Simulation summary

At the r2SCAN + SOC level, monoclinic germanium phosphide (C2/m) (remark: The undoped crystal's own electrons and holes change the coefficient by 10 μV/K or more up to 10¹⁹ per cm³ at 900 K, and the second set's often at heavier doping and lower temperature too. Those values hang on the gap, and on giving electrons and holes the same relaxation time. r2SCAN usually makes a gap too narrow. HSE06 gives these bands a gap of 1.10 eV) shows a undoped conductivity over relaxation time (best conducting, 600 K) of 0.0093 ×10¹⁸ per Ω m s, a undoped conductivity over relaxation time (best conducting, 900 K) of 0.19 ×10¹⁸ per Ω m s, a undoped conductivity over relaxation time (second, 600 K) of 0.0054 ×10¹⁸ per Ω m s, a undoped conductivity over relaxation time (second, 900 K) of 0.12 ×10¹⁸ per Ω m s, a undoped conductivity over relaxation time (third, 600 K) of 0.0042 ×10¹⁸ per Ω m s and a undoped conductivity over relaxation time (third, 900 K) of 0.076 ×10¹⁸ per Ω m s.
According to HSE06 + SOC, AuBa$_2$N (R$\bar{3}$m) has a undoped conductivity over relaxation time (600 K) of 0.0018 ×10¹⁸ per Ω m s and a undoped conductivity over relaxation time (900 K) of 0.066 ×10¹⁸ per Ω m s.
At the r2SCAN + SOC level, Ba$_3$P$_4$ (Fdd2) (remark: The undoped crystal's own electrons and holes change the coefficient by 10 μV/K or more up to 10¹⁸ per cm³ at 600 K and up to 10¹⁹ at 900 K, and the second set's often at heavier doping and lower temperature too. Those values, of which some even have their sign reversed, hang on the gap, and on giving electrons and holes the same relaxation time. r2SCAN usually makes a gap too narrow. HSE06 gives these bands a gap of 1.09 eV) shows a undoped conductivity over relaxation time (a, 300 K) of 3.6e-06 ×10¹⁸ per Ω m s, a undoped conductivity over relaxation time (a, 600 K) of 0.0070 ×10¹⁸ per Ω m s, a undoped conductivity over relaxation time (a, 900 K) of 0.12 ×10¹⁸ per Ω m s, a undoped conductivity over relaxation time (b, 300 K) of 3.1e-06 ×10¹⁸ per Ω m s, a undoped conductivity over relaxation time (b, 600 K) of 0.0067 ×10¹⁸ per Ω m s and a undoped conductivity over relaxation time (b, 900 K) of 0.12 ×10¹⁸ per Ω m s.
At the r2SCAN + SOC level, In$_5$AgSe$_8$ (P$\bar{4}$2m) (remark: The undoped crystal's own electrons and holes change the coefficient by 10 μV/K or more up to 10¹⁸ per cm³ at 600 K and up to 10¹⁹ at 900 K, and the second set's often at heavier doping and lower temperature too. Those values, of which some even have their sign reversed, hang on the gap, and on giving electrons and holes the same relaxation time. r2SCAN usually makes a gap too narrow. HSE06 gives these bands a gap of 1.18 eV) shows a undoped conductivity over relaxation time (600 K) of 0.015 ×10¹⁸ per Ω m s and a undoped conductivity over relaxation time (900 K) of 0.20 ×10¹⁸ per Ω m s.
According to r2SCAN + SOC, PdNa$_2$H$_2$ (I4/mmm) (remark: The undoped crystal's own electrons and holes change the coefficient by 10 μV/K or more up to 10²⁰ per cm³ at 300 K, up to 10²¹ at 600 K and up to 10²¹ at 900 K, and the second set's often at heavier doping and lower temperature too. Those values, of which some even have their sign reversed, hang on the overlap, and on giving electrons and holes the same relaxation time. r2SCAN can close a real gap. HSE06 gives these bands no gap) has a undoped conductivity over relaxation time (a, 300 K) of 90 ×10¹⁸ per Ω m s, a undoped conductivity over relaxation time (a, 600 K) of 92 ×10¹⁸ per Ω m s, a undoped conductivity over relaxation time (a, 900 K) of 97 ×10¹⁸ per Ω m s, a undoped conductivity over relaxation time (c, 300 K) of 6.3 ×10¹⁸ per Ω m s, a undoped conductivity over relaxation time (c, 600 K) of 6.2 ×10¹⁸ per Ω m s and a undoped conductivity over relaxation time (c, 900 K) of 6.3 ×10¹⁸ per Ω m s.
At the HSE06 + SOC level, Cd$_2$Ge$_2$AsP$_3$ (C2) shows a undoped conductivity over relaxation time (best conducting, 900 K) of 0.00094 ×10¹⁸ per Ω m s, a undoped conductivity over relaxation time (second, 900 K) of 0.00082 ×10¹⁸ per Ω m s and a undoped conductivity over relaxation time (third, 900 K) of 0.00079 ×10¹⁸ per Ω m s.
According to HSE06 + SOC, Ge$_3$Te$_2$Se (Pmmn) has a undoped conductivity over relaxation time (a, 300 K) of 0.00058 ×10¹⁸ per Ω m s, a undoped conductivity over relaxation time (a, 600 K) of 0.19 ×10¹⁸ per Ω m s, a undoped conductivity over relaxation time (a, 900 K) of 1.8 ×10¹⁸ per Ω m s, a undoped conductivity over relaxation time (b, 600 K) of 0.099 ×10¹⁸ per Ω m s and a undoped conductivity over relaxation time (b, 900 K) of 1.1 ×10¹⁸ per Ω m s.
According to r2SCAN + SOC, Rh$_2$CaSi$_2$ (I4/mmm) (remark: The undoped crystal's own electrons and holes change the coefficient by 10 μV/K or more up to 10²¹ per cm³ at 300 K, up to 10²¹ at 600 K and up to 10²¹ at 900 K, and the second set's often at heavier doping and lower temperature too. Those values hang on the overlap, and on giving electrons and holes the same relaxation time. HSE06 gives these bands no gap) has a undoped conductivity over relaxation time (a, 300 K) of 350 ×10¹⁸ per Ω m s, a undoped conductivity over relaxation time (a, 600 K) of 350 ×10¹⁸ per Ω m s, a undoped conductivity over relaxation time (a, 900 K) of 350 ×10¹⁸ per Ω m s, a undoped conductivity over relaxation time (c, 300 K) of 590 ×10¹⁸ per Ω m s, a undoped conductivity over relaxation time (c, 600 K) of 590 ×10¹⁸ per Ω m s and a undoped conductivity over relaxation time (c, 900 K) of 590 ×10¹⁸ per Ω m s.
According to HSE06 + SOC, MoLaN$_3$ (R3c) has a undoped conductivity over relaxation time (900 K) of 0.00014 ×10¹⁸ per Ω m s.
According to r2SCAN + SOC, bismuth oxysulfide (Bi$_2$O$_2$S) (P$\bar{3}$m1) has a undoped conductivity over relaxation time (900 K) of 0.0018 ×10¹⁸ per Ω m s.
At the r2SCAN + SOC level, ZrAl3-type TlPd$_3$ (I4/mmm) (remark: The undoped crystal's own electrons and holes change the coefficient by 10 μV/K or more up to 10²¹ per cm³ at 300 K, up to 10²¹ at 600 K and up to 10²¹ at 900 K, and the second set's often at heavier doping and lower temperature too. Those values, of which some even have their sign reversed, hang on the overlap, and on giving electrons and holes the same relaxation time) shows a undoped conductivity over relaxation time (300 K) of 120 ×10¹⁸ per Ω m s, a undoped conductivity over relaxation time (600 K) of 120 ×10¹⁸ per Ω m s and a undoped conductivity over relaxation time (900 K) of 130 ×10¹⁸ per Ω m s.
At the HSE06 + SOC level, HgAg$_2$GeTe$_2$Se$_2$ (C2) shows a undoped conductivity over relaxation time (third, 300 K) of 9e-05 ×10¹⁸ per Ω m s, a undoped conductivity over relaxation time (third, 600 K) of 0.025 ×10¹⁸ per Ω m s and a undoped conductivity over relaxation time (third, 900 K) of 0.23 ×10¹⁸ per Ω m s.